{"compound": "hexagonal NbB2", "method": "DFT (PBEsol)", "unit-cell parameter a [angstrom]": 3.095, "length of lattice vector c [angstrom]": 3.289, "density [g cm⁻³]": 6.972, "mean nearest-neighbour distance [angstrom]": 2.001, "shortest Nb–X distance (X in the first shell) [angstrom]": 2.428, "longest Nb bond length in the first coordination shell [angstrom]": 2.428, "measured": "a = 3.086, c = 3.318 Å (AlB2 type), density 6.8 g/cm³ (hexagonal, 298 K)"}
{"compound": "Nb2PdAl3", "space_group": "P63/mmc", "method": "r²SCAN+rVV10", "magnetization M [μ_B/atom]": 0.00}
{"compound": "SnAl2C2", "space_group": "P-3m1", "method": "LAK", "calculated energy band gap [eV]": 0.00}
{"compound": "Cu3Ga3Se4S2", "space_group": "C222", "method": "hybrid DFT (HSE06)", "magnetization M [μ_B/atom]": 0.00}
{"compound": "WMo2Se6", "space_group": "P-6m2", "method": "hybrid DFT (HSE06)", "calculated energy band gap [eV]": 1.68}
{"compound": "beta-brass (CuZn)", "space_group": "Pm-3m", "system": "-1% biaxial strain in the (111) plane", "method": "DFT (PBEsol)", "in-plane ρ0 × λ (⊥ c) [10⁻¹⁶ Ω m²]": 6.982, "ρλ figure of merit for c-axis transport [10⁻¹⁶ Ω m²]": 7.038, "strain energy per atom [meV/atom]": 2.058, "half-trace of the in-plane stress tensor (compression negative) [GPa]": -2.989}
{"compound": "Rh3Cd2Ge", "space_group": "P-3m1", "method": "DFT (r2SCAN)", "formation energy [eV per atom]": -0.29}
{"compound": "BaIrGe2Sb", "space_group": "I4mm", "method": "DFT (r2SCAN)", "V/N [Å³/atom]": 23.1}